Simulation summary

[r2SCAN with HSE06 band edges] GeTe2O6 in P21/c, tellurium self-interstitial (remark: further charges may be stable): 0–0 transition energy for electron capture starting from charge state +1 = 2.72 eV, dFC (electron capture, initial charge state +1) = 0.66 eV, mean energy of the phonons coupled to electron capture by a center of charge +1 = 43 meV, HR factor S, lower limit (e⁻ capture, charge state +1) = 15.2, classical activation energy for non-radiative electron capture by a centre of charge +1 = 1.63 eV, free-to-bound emission peak (radiative electron capture, initial q = +1) = 2.07 eV
[r2SCAN+rVV10 with HSE06 band edges] Sr3Te2S in I4/mmm, sulfur vacancy (remark: further charges may be stable): 0–0 transition energy for electron capture starting from charge state +2 = 1.29 eV, dFC (electron capture, initial charge state +2) = 0.47 eV, mean energy of the phonons coupled to electron capture by a center of charge +2 = 16 meV, HR factor S, lower limit (e⁻ capture, charge state +2) = 29.1, classical activation energy for non-radiative electron capture by a centre of charge +2 = 0.37 eV, free-to-bound emission peak (radiative electron capture, initial q = +2) = 0.83 eV
[r2SCAN with HSE06 band edges] ZrCaNa2Si2O7F2 in P21/c, aluminum atom occupying a silicon lattice site, site multiplicity 4, Wyckoff letter e, coordinates 0.35 0.62 0.83 (remark: further charges may be stable): 0–0 transition energy for electron capture starting from charge state 0 = 4.93 eV, dFC (electron capture, initial charge state 0) = 1.57 eV, mean energy of the phonons coupled to electron capture by a center of charge 0 = 72 meV, HR factor S, lower limit (e⁻ capture, charge state 0) = 21.8, classical activation energy for non-radiative electron capture by a centre of charge 0 = 1.79 eV, free-to-bound emission peak (radiative electron capture, initial q = 0) = 3.35 eV
[r2SCAN with HSE06 band edges] quartz (SiO2) in P3221, fluorine in an interstitial position: 0–0 transition energy for electron capture starting from charge state 0 = 5.63 eV, mean energy of the phonons coupled to electron capture by a center of charge 0 = 106 meV, free-to-bound emission peak (radiative electron capture, initial q = 0) = 4.64 eV, emission FWHM at 300 K for electron capture in charge state 0 = 0.78 eV
[r2SCAN+rVV10 with HSE06 band edges] In2ZnTe3Se in P1, nitrogen atom occupying a tellurium lattice site, crystallographic site 1a located at 0.39, 0.36, 0.73 (remark: further charges may be stable): 0–0 transition energy for electron capture starting from charge state 0 = 1.26 eV, dFC (electron capture, initial charge state 0) = 0.26 eV, mean energy of the phonons coupled to electron capture by a center of charge 0 = 23 meV, HR factor S, lower limit (e⁻ capture, charge state 0) = 11.2, classical activation energy for non-radiative electron capture by a centre of charge 0 = 0.99 eV, free-to-bound emission peak (radiative electron capture, initial q = 0) = 1.01 eV